Formula & Symmetry & Method & Theoretical minimum vertical gap between the valence and conduction bands [eV] & Theoretical energy gap including spin-orbit interaction [eV] & Theoretical direct band gap with SOC [eV] \\
\hline
AuLi3Na2O4 & C2/m, monoclinic & DFT-HSE06 & 3.76 & 3.80 & 3.80 \\